Compound	Symmetry	Theory	Result
Li₂TiO₃	C2/c	r2SCAN	energy above competing phases 6 meV/atom
CaBeC	Pnma	r2SCAN	energy above competing phases 55 meV/atom
RbNaMoO₄	I-4	r2SCAN	energy above competing phases 44 meV/atom
WP	P6₃/mmc	r2SCAN	energy above competing phases 80 meV/atom; states at Fermi level 0.35 per eV per atom
Rb2MgCrF6	P4/mmm	r2SCAN+U	energy above competing phases 34 meV/atom
K₂TeS₂	Imm2	r2SCAN+rVV10	energy above competing phases 30 meV/atom
BeSnF₄	P2₁	r2SCAN	energy above competing phases 7 meV/atom
Lu₂Po₂Te	R-3m	HSE06+D3	energy above competing phases 42 meV/atom
MnCrTi₂O₆	P1	r2SCAN+U	energy above competing phases 44 meV/atom
Tl2Ag3InTe4	Pmn21	r2SCAN+rVV10	energy above competing phases 34 meV/atom
Th₂RuN₃	Immm	r2SCAN	energy above competing phases 1 meV/atom; states at Fermi level 0.26 per eV per atom